Co5ZrSi3 (space group P6_3/m) was studied in r2SCAN, where its elastic constant (C11) equals 324 GPa, its elastic constant (C12) equals 142 GPa, its elastic constant (C13) equals 159 GPa, its elastic constant (C33) equals 334 GPa and its elastic constant (C44) equals 137 GPa.